Calculated properties

Formula & Symmetry & Functional & Result \\
\hline
Pd$_{2}$AlGa & #123 & DFT (PBEsol) & conventional cell volume 56.68 Å³; number of formula units Z 1 \\
PdGeF$_{6}$ & #148 & DFT (r2SCAN) & conventional cell volume (hexagonal axes, Z = 3) 299.5 Å³ \\
ScGaAl$_{2}$N$_{4}$ & #8 & SevenNet-l3i5 (machine-learned potential) & conventional cell volume 379.2 Å³; number of formula units Z 4; volume per atom 11.85 Å³ \\
NiRh2Pd & P4/mmm & DFT (r2SCAN) & conventional cell volume 53.92 Å³; number of atoms in the cell 4 \\
CoCu & #166 & MEAM (force field) & conventional cell volume (hexagonal axes) 69.64 Å³; number of atoms in the cell 6; volume per atom 11.61 Å³ \\
cubic potassium tantalate & - & SevenNet-l3i5 (machine-learned potential) & conventional cell volume (Z = 1) 65.48 Å³ \\
Cu$_{3}$GeN & #221 & WC & conventional cell volume 62.15 Å³; number of formula units Z 1; volume per atom 12.43 Å³ \\
Be$_{2}$Mg$_{2}$STe$_{3}$ & #115 & DFT (r2SCAN) & conventional cell volume 202.4 Å³; number of formula units Z 1 \\